DFT results

CuHP₂O₆ (C2/c) | r²SCAN+rVV10 | electron mass parallel to the a-axis: 0.54 mₑ | electron effective mass along b: 1.0 mₑ | out-of-plane (⊥ ab) electron effective mass m*: 1.2 mₑ